Computed values

orthorhombic CSe$_2$ (Cmce, #64), at 6 GPa by rVV10 => V/N 21.1 Å3/atom
Ni2CuAl3 (Cmmm), at 20 GPa by LDA => V/N 10.7 Å3/atom
monoclinic NaAgMgZnGa$_2$S$_6$ (C2, #5) by HSE06 => V/N 22.1 Å3/atom
monoclinic Ba$_2$Cu$_3$Ag (Cm, #8) by HSEsol => V/N 25.7 Å3/atom
Rb14Ba2O9 (P-3) by r2SCAN+rVV10 => V/N 25.8 Å3/atom
monoclinic AgCdSbS$_4$ (C2, #5), C2 order by r2SCAN => V/N 25.7 Å3/atom
trigonal Ni$_2$Sc$_2$O$_5$ (P$\bar{3}$m1, #164) by r2SCAN+U => V/N 11.3 Å3/atom
trigonal TaTiN$_2$ (P321, #150) by HSEsol+SOC => V/N 10.6 Å3/atom
trigonal Mg$_3$Ir$_2$ZnSi$_2$ (P3m1, #156) by r2SCAN => V/N 16.0 Å3/atom
Al4C2SSe (I-4) by r2SCAN => V/N 15.8 Å3/atom
triclinic Ba$_5$NiO$_2$ (P$\bar{1}$, #2) by r2SCAN => V/N 45.2 Å3/atom
NaLa2TaO6 (P21/c), -0.8% biaxial strain in the (010) plane by r2SCAN+SOC => V/N 13.8 Å3/atom